* Ni2InSn (space group Pmm2): r2SCAN (remark: metallic, and in good metals electrons carry most of the heat) ratio of bulk to shear moduli (K/G) 2.34, longitudinal acoustic velocity 4.74 km s⁻¹, speed of sound (transverse waves) 2.48 km s⁻¹, Debye-averaged speed of sound 2.77 km s⁻¹, Debye temperature TD 321 K, minimum lattice thermal conductivity 0.82 W/mK
* cubic MgAgAs (space group F-43m, #216): r2SCAN ratio of bulk to shear moduli (K/G) 2.50, longitudinal acoustic velocity 4.31 km s⁻¹, speed of sound (transverse waves) 2.20 km s⁻¹, Debye-averaged speed of sound 2.47 km s⁻¹, Debye temperature TD 267 K, minimum lattice thermal conductivity 0.64 W/mK
* orthorhombic BaCu2Ge2O7 (space group Pnma, #62): r2SCAN ratio of bulk to shear moduli (K/G) 2.17, longitudinal acoustic velocity 5.07 km s⁻¹, speed of sound (transverse waves) 2.71 km s⁻¹, Debye-averaged speed of sound 3.03 km s⁻¹, Debye temperature TD 375 K, minimum lattice thermal conductivity 1.0 W/mK
* tetragonal V4CrSi3 (space group I4/mcm, #140): r2SCAN (remark: metallic, and in good metals electrons carry most of the heat) ratio of bulk to shear moduli (K/G) 1.44, longitudinal acoustic velocity 8.10 km s⁻¹, speed of sound (transverse waves) 4.86 km s⁻¹, Debye-averaged speed of sound 5.38 km s⁻¹, Debye temperature TD 686 K, minimum lattice thermal conductivity 1.8 W/mK
* tetragonal CaMg6NiO8 (space group P4/mmm, #123): r2SCAN+U ratio of bulk to shear moduli (K/G) 1.35, longitudinal acoustic velocity 9.04 km s⁻¹, speed of sound (transverse waves) 5.51 km s⁻¹, Debye-averaged speed of sound 6.09 km s⁻¹, Debye temperature TD 844 K, minimum lattice thermal conductivity 2.4 W/mK
* triclinic C13H5Cl4N2S (space group P-1, #2): r2SCAN+rVV10 ratio of bulk to shear moduli (K/G) 2.10, longitudinal acoustic velocity 3.40 km s⁻¹, speed of sound (transverse waves) 1.84 km s⁻¹, Debye-averaged speed of sound 2.05 km s⁻¹, Debye temperature TD 260 K, minimum lattice thermal conductivity 0.72 W/mK
* Mn2V2O7 (space group P21/c): r2SCAN+U ratio of bulk to shear moduli (K/G) 2.48, longitudinal acoustic velocity 5.85 km s⁻¹, speed of sound (transverse waves) 3.00 km s⁻¹, Debye-averaged speed of sound 3.36 km s⁻¹, Debye temperature TD 428 K, minimum lattice thermal conductivity 1.2 W/mK
* Ba2Fe2OSe2F2 (space group I4/mmm): r2SCAN ratio of bulk to shear moduli (K/G) 1.92, longitudinal acoustic velocity 4.51 km s⁻¹, speed of sound (transverse waves) 2.50 km s⁻¹, Debye-averaged speed of sound 2.79 km s⁻¹, Debye temperature TD 310 K, minimum lattice thermal conductivity 0.74 W/mK
* tetragonal Ag2CuGeTe4 (space group I-4, #82): r2SCAN+rVV10 (remark: metallic, and in good metals electrons carry most of the heat) ratio of bulk to shear moduli (K/G) 4.32, longitudinal acoustic velocity 3.34 km s⁻¹, speed of sound (transverse waves) 1.40 km s⁻¹, Debye-averaged speed of sound 1.59 km s⁻¹, Debye temperature TD 154 K, minimum lattice thermal conductivity 0.36 W/mK
* orthorhombic PrPd2Ge (space group Pnma, #62): r2SCAN (remark: metallic, and in good metals electrons carry most of the heat) ratio of bulk to shear moduli (K/G) 3.21, longitudinal acoustic velocity 4.23 km s⁻¹, speed of sound (transverse waves) 1.98 km s⁻¹, Debye-averaged speed of sound 2.23 km s⁻¹, Debye temperature TD 247 K, minimum lattice thermal conductivity 0.63 W/mK
* tetragonal NbNi12Ga3 (space group P4/mmm, #123): r2SCAN (remark: metallic, and in good metals electrons carry most of the heat) ratio of bulk to shear moduli (K/G) 2.17, longitudinal acoustic velocity 6.06 km s⁻¹, speed of sound (transverse waves) 3.24 km s⁻¹, Debye-averaged speed of sound 3.62 km s⁻¹, Debye temperature TD 480 K, minimum lattice thermal conductivity 1.4 W/mK
* colquiriite-type LiSrGaF6: r2SCAN ratio of bulk to shear moduli (K/G) 2.18, longitudinal acoustic velocity 5.10 km s⁻¹, speed of sound (transverse waves) 2.72 km s⁻¹, Debye-averaged speed of sound 3.04 km s⁻¹, Debye temperature TD 383 K, minimum lattice thermal conductivity 1.0 W/mK
* monoclinic Bi2Ti4O11 (space group C2/c, #15): r2SCAN ratio of bulk to shear moduli (K/G) 1.85, longitudinal acoustic velocity 5.88 km s⁻¹, speed of sound (transverse waves) 3.29 km s⁻¹, Debye-averaged speed of sound 3.67 km s⁻¹, Debye temperature TD 473 K, minimum lattice thermal conductivity 1.3 W/mK
* tetragonal Ni5Zn2Sb (space group I4/mmm, #139): r2SCAN (remark: metallic, and in good metals electrons carry most of the heat) ratio of bulk to shear moduli (K/G) 2.53, longitudinal acoustic velocity 5.38 km s⁻¹, speed of sound (transverse waves) 2.74 km s⁻¹, Debye-averaged speed of sound 3.07 km s⁻¹, Debye temperature TD 398 K, minimum lattice thermal conductivity 1.1 W/mK
* tetragonal MnNi5Al4 (space group P4/mmm, #123): r2SCAN (remark: metallic, and in good metals electrons carry most of the heat) ratio of bulk to shear moduli (K/G) 2.40, longitudinal acoustic velocity 6.46 km s⁻¹, speed of sound (transverse waves) 3.35 km s⁻¹, Debye-averaged speed of sound 3.75 km s⁻¹, Debye temperature TD 489 K, minimum lattice thermal conductivity 1.4 W/mK
* VNiRhPt (space group I-4m2): r2SCAN (remark: metallic, and in good metals electrons carry most of the heat) ratio of bulk to shear moduli (K/G) 1.99, longitudinal acoustic velocity 5.65 km s⁻¹, speed of sound (transverse waves) 3.10 km s⁻¹, Debye-averaged speed of sound 3.45 km s⁻¹, Debye temperature TD 436 K, minimum lattice thermal conductivity 1.2 W/mK
* Sc2TaRu5B2 (space group P4/mbm): r2SCAN (remark: metallic, and in good metals electrons carry most of the heat) ratio of bulk to shear moduli (K/G) 2.08, longitudinal acoustic velocity 6.33 km s⁻¹, speed of sound (transverse waves) 3.43 km s⁻¹, Debye-averaged speed of sound 3.83 km s⁻¹, Debye temperature TD 477 K, minimum lattice thermal conductivity 1.3 W/mK
* tetragonal YRhPdSi2 (space group I-4m2, #119): r2SCAN (remark: metallic, and in good metals electrons carry most of the heat) ratio of bulk to shear moduli (K/G) 2.17, longitudinal acoustic velocity 5.84 km s⁻¹, speed of sound (transverse waves) 3.12 km s⁻¹, Debye-averaged speed of sound 3.49 km s⁻¹, Debye temperature TD 408 K, minimum lattice thermal conductivity 1.0 W/mK
* monoclinic Cu2CdSiSeS3 (space group Cm, #8): r2SCAN ratio of bulk to shear moduli (K/G) 2.61, longitudinal acoustic velocity 5.03 km s⁻¹, speed of sound (transverse waves) 2.53 km s⁻¹, Debye-averaged speed of sound 2.84 km s⁻¹, Debye temperature TD 312 K, minimum lattice thermal conductivity 0.77 W/mK
* monoclinic MgAg4Al3 (space group C2/m, #12): r2SCAN (remark: metallic, and in good metals electrons carry most of the heat) ratio of bulk to shear moduli (K/G) 2.09, longitudinal acoustic velocity 4.67 km s⁻¹, speed of sound (transverse waves) 2.52 km s⁻¹, Debye-averaged speed of sound 2.82 km s⁻¹, Debye temperature TD 327 K, minimum lattice thermal conductivity 0.82 W/mK
* monoclinic Ba3Ga2 (space group C2/c, #15): r2SCAN (remark: metallic, and in good metals electrons carry most of the heat) ratio of bulk to shear moduli (K/G) 2.74, longitudinal acoustic velocity 2.56 km s⁻¹, speed of sound (transverse waves) 1.27 km s⁻¹, Debye-averaged speed of sound 1.43 km s⁻¹, Debye temperature TD 127 K, minimum lattice thermal conductivity 0.26 W/mK
* triclinic C10H18MgN12O6 (space group P-1, #2): r2SCAN+rVV10 ratio of bulk to shear moduli (K/G) 3.68, longitudinal acoustic velocity 4.40 km s⁻¹, speed of sound (transverse waves) 1.96 km s⁻¹, Debye-averaged speed of sound 2.22 km s⁻¹, Debye temperature TD 318 K, minimum lattice thermal conductivity 1.1 W/mK
* Cs2KPaS4 (space group P2/m): r2SCAN+rVV10 ratio of bulk to shear moduli (K/G) 1.79, longitudinal acoustic velocity 3.60 km s⁻¹, speed of sound (transverse waves) 2.03 km s⁻¹, Debye-averaged speed of sound 2.26 km s⁻¹, Debye temperature TD 212 K, minimum lattice thermal conductivity 0.42 W/mK
* orthorhombic Ru5Ir3 (space group Pmm2, #25): r2SCAN (remark: metallic, and in good metals electrons carry most of the heat) ratio of bulk to shear moduli (K/G) 1.92, longitudinal acoustic velocity 6.08 km s⁻¹, speed of sound (transverse waves) 3.37 km s⁻¹, Debye-averaged speed of sound 3.75 km s⁻¹, Debye temperature TD 466 K, minimum lattice thermal conductivity 1.2 W/mK